Computed values

1. monoclinic Mg₂Ge₂AsP₃ (space group C2): r²SCAN+rVV10 density 3.34 g/cm³, energy above competing phases 14 meV/atom, cohesive energy 3.56 eV/atom
2. La4RuZn (space group F-43m): r2SCAN mean Bader basin volume (La) 28.6 Å³, mean Bader basin volume (Ru) 28.6 Å³, mean Bader basin volume (Zn) 28.9 Å³
3. BaGeSe2 (space group Pmc21), at 300 K: r²SCAN+rVV10 lattice thermal conductivity (a) 2.4 W/(m K), lattice thermal conductivity (b) 1.7 W/(m K), lattice thermal conductivity (c) 1.6 W/(m K)
4. GaSBr (space group Pca21): r²SCAN+rVV10 electron mass within layers 0.42 m_e, electron density of states mass 0.44 m_e, effective density of conduction states at 300 K 7.2e+18 per cm³, distance to the next conduction band 0.41 eV, hole mass 2.4 m_e, hole mass within layers 1.8 m_e
5. Ca2AlAsO6 (space group Fm-3m): AFQMC cohesive energy 5.417 eV/atom
6. trigonal La₆Co₂Pd (space group P3̄1m): r²SCAN+rVV10 reflectance (450 nm) 57 %, reflectance (550 nm) 51 %, reflectance (633 nm) 52 %, reflectance (650 nm) 53 %
7. tetragonal LaPt₂ZnSi(112) slab (space group P4/nmm), Si-terminated, with Pt beneath: r2SCAN surface energy 1.08 J/m2
8. hexagonal BaSrPd₄Si₂ (space group P6̄m2): r2SCAN resistivity times mean free path along worst axis 229 ×10⁻¹⁶ Ω m²